Crystal, Space group, System, Theory, Remark, (0/-1) acceptor level above the valence band [eV], (0/-1) acceptor level below the conduction band [eV]
C6H6AgNO3S, P2_1/c, "H-site vacancy (V_H), Wyckoff 4e, x = 0.13, y = -0.01, z = 0.61", HSE06, further charges may be stable, 1.96, 2.26